DFT results

1. ZnFe$_2$V$_3$O$_{11}$ (zinc iron vanadium oxide) [P$\bar{1}$, No. 2]: r2SCAN+U stiffness coefficient c$_{44}$ 34.1 GPa, stiffness coefficient c$_{55}$ 26.6 GPa, stiffness coefficient c$_{66}$ 42.2 GPa, stiffness coefficient c$_{14}$ -2.0 GPa, stiffness coefficient c$_{15}$ 7.5 GPa, stiffness coefficient c$_{16}$ -5.1 GPa